compound & space group & functional & result \\
\hline
ZnLu$_{2}$O$_{4}$ & P6$_{3}$/mmc & r2SCAN & cell volume 186.2 Å³; number of atoms in the cell 14; volume per atom 13.30 Å³ \\
SnBa$_{2}$Te$_{3}$ & P$\bar{3}$m1 & r2SCAN & unit cell volume (Z = 1) 241.3 Å³; volume per atom 40.22 Å³ \\
PtTiZrSe$_{6}$ & P3m1 & BEEF-vdW & volume of the unit cell (9 atoms) 230.1 Å³ \\
Sn$_{3}$C & R$\bar{3}$m & PBEsol & cell volume V (hexagonal axes, Z = 6) 538.5 Å³ \\
Ti$_{2}$MnGeO$_{6}$ & R3 & r²SCAN+U & unit cell volume (hexagonal axes) 338.4 Å³; number of formula units Z 3 \\
YNbN2 & R-3m & optB88-vdW & cell volume (hexagonal axes) 149.6 Å³; number of atoms in the cell 12 \\
InAsS & P2$_{1}$/m & r2SCAN & unit-cell volume 132.8 Å³; number of formula units Z 2 \\
Pd$_{2}$SrSb & R$\bar{3}$m & r2SCAN & volume of the conventional unit cell (hexagonal axes, Z = 3) 286.4 Å³ \\
La2Pd4Al3Si & P-4m2 & PBEsol & unit cell volume (10 atoms) 188.9 Å³ \\
ZnCu2Ag & P4/mmm & r2SCAN & cell volume V (4 atoms) 54.01 Å³ \\
TlPd$_{2}$Mg & Fm$\bar{3}$m & r2SCAN & unit-cell volume (Z = 4) 275.0 Å³ \\
AgSn & P-6m2 & PBE & unit cell volume 45.61 Å³; number of formula units Z 1 \\
Cr$_{2}$InBiO$_{6}$ & R3 & PBE+U & cell volume V (hexagonal axes, 30 atoms) 361.5 Å³ \\
hcp Fe & P6$_{3}$/mmc & PET-OMAD-S (machine-learned potential) & unit-cell volume (2 atoms) 19.63 Å³; volume per atom 9.813 Å³ \\
ZnNiBa$_{2}$ & R3m & r2SCAN & unit cell volume (hexagonal axes, 12 atoms) 429.5 Å³ \\
PdNiMn$_{2}$ & P4/mmm & PBEsol & unit cell volume (Z = 1) 52.80 Å³ \\
GaAl$_{3}$In$_{2}$Zn$_{2}$Sr$_{2}$ & C2 & PET-OMat-S (machine-learned potential) & unit cell volume 465.0 Å³; number of formula units Z 2 \\
Cs$_{6}$H$_{4}$ClF & C2/m & PBEsol & cell volume 759.1 Å³; number of atoms in the cell 24; volume per atom 31.63 Å³ \\
PbSnTe2 & R-3m & PET-OMAD-S (machine-learned potential) & cell volume V (hexagonal axes, 12 atoms) 386.4 Å³ \\
NbHfSr$_{2}$O$_{6}$ & P4/mmm & MACE-MPA-0 (machine-learned potential) & unit cell volume 139.3 Å³; number of formula units Z 1; volume per atom 13.93 Å³ \\
FeMnV$_{3}$ & C2/m & r2SCAN & unit-cell volume (Z = 4) 244.8 Å³ \\
Zr$_{3}$Pb$_{4}$TeO$_{13}$ & R3m & r²SCAN+rVV10 & unit cell volume (hexagonal axes, 63 atoms) 920.4 Å³ \\
Al$_{3}$CuSc$_{2}$ & P3m1 & N12 & volume of the conventional unit cell 104.8 Å³; number of atoms in the cell 6; volume per atom 17.47 Å³ \\
SnSi$_{3}$ & R$\bar{3}$m & r2SCAN & volume of the conventional unit cell (hexagonal axes, 24 atoms) 562.1 Å³; volume per atom 23.42 Å³ \\